| compound | space group | system | method | remark | result |
|---|---|---|---|---|---|
| Ba₄BiSbO | Cmcm, No. 63 | - | r2SCAN+rVV10 shifted to the HSE06 gap | - | index of refraction along a at a wavelength of 589 nm 3.41; refractive index nb at 589 nm 3.96; refractive index at 589 nm for light polarized along c 3.39 |
| Rb₂Mn(SO₄)₂·6H₂O | P2₁/c, No. 14 | - | r2SCAN+U | - | magnitude of the Mn quadrupole coupling constant 22.5 MHz; highest pure quadrupole resonance frequency of manganese 6.42 MHz; EFG Vzz (S) -0.69 ×10²¹ V/m²; (Vxx − Vyy)/Vzz at the S site 0.58; magnitude of the S quadrupole coupling constant 1.16 MHz; highest pure quadrupole resonance frequency of sulfur 0.612 MHz |
| Ba2Fe2P2N | C2/m | - | r²SCAN | - | convex hull distance ΔE_hull 0.0 meV/atom; cohesive energy 4.47 eV/atom; mass density 5.31 g/cm3 |
| BiInTe | P3̄m1, No. 164 | (101̄0) surface | r2SCAN+rVV10 | perhaps lowered by a distortion | E_surf 0.5 J/m^2 |
| Ag₆SnBi | Pmm2, No. 25 | - | r²SCAN | - | dNN(Ag–Ag) 2.89 Å; shortest Ag–Sn bond length 2.97 Å; shortest Ag–Bi bond length 3.05 Å |
| Ti₂Ni₂GaBi | I4̄2d, No. 122 | - | r²SCAN | - | highest thickness-shear piezoelectric coupling K² 1.6 %; maximum e31,f 0.66 C/m2; highest figure of merit for piezoelectric energy harvesting 1.6 GPa |
| CsLiTlBr₃ | P2₁/m, No. 11 | - | r2SCAN+rVV10 | - | average Bader volume of Cs 38.7 Å3; average Bader volume of Li 3.9 Å3; average Bader volume of Tl 33.5 Å3; average Bader volume of Br 43.2 Å3 |
| NdMgSi2 | I41/amd | - | r²SCAN | - | Drude plasma frequency 3.11 eV; rms band velocity at the Fermi level 6.14 ×10⁵ m/s; product of resistivity and mean free path 33.5 ×10⁻¹⁶ Ω m²; lowest Drude plasma frequency 2.01 eV; ħω_p (max) 3.54 eV; product of resistivity and electron mean free path along the most favourable axis 27.4 ×10⁻¹⁶ Ω m² |